1. α-Al2O3 (space group R-3c), Cl on O's site next to N on O's site: DFT (r2SCAN) (remark: Cl_O–N_O(+4) may not be converged; the host may rearrange around Cl_O–N_O(+4)) binding energy (positive if they attract) (Cl_O(+1) + N_O(+3) → Cl_O–N_O(+4)) -0.48 eV
2. 4H-SiC (space group P63mc), C on Si's site next to interstitial N: hybrid DFT (HSE06) (remark: the host may rearrange around C_Si–N_i(+3); C_Si–N_i can rearrange into a lower defect; N_i can rearrange into a lower defect) binding energy (positive if they attract) (Fermi level at the valence band's top) 3.60 eV
3. tetragonal GeO2, Si_Ge-Sb_Ge pair: DFT (r2SCAN) binding energy (positive if they attract) (Sb_Ge(+1) + Si_Ge(0) → Sb_Ge–Si_Ge(+1)) 0.08 eV
4. monoclinic HfO2, V_O-Ca_Hf pair: hybrid DFT (HSE06) binding energy (positive if they attract) (Ca_Hf(-2) + v_O(+2) → Ca_Hf–v_O(0)) 1.69 eV, binding energy (positive if they attract) (Ca_Hf(-2) + v_O(+1) → Ca_Hf–v_O(-1)) 1.02 eV, binding energy (positive if they attract) (Ca_Hf(-2) + v_O(0) → Ca_Hf–v_O(-2)) 0.11 eV